At the r²SCAN+rVV10 level, monoclinic Np₂UK₂Se₆ (space group C2/m) shows a calculated band gap of 0.57 eV.